MgInAlO4 (space group Imma) by PET-MAD-S 1.6 (machine-learned potential) => Voigt–Reuss–Hill shear modulus 79.42 GPa, VRH-averaged elastic modulus E 204.8 GPa, Poisson's ratio (Voigt–Reuss–Hill average) 0.289, polycrystalline longitudinal sound velocity 7.383 km s⁻¹, polycrystalline transverse sound velocity 4.019 km s⁻¹, Debye temperature from elastic constants 598.4 K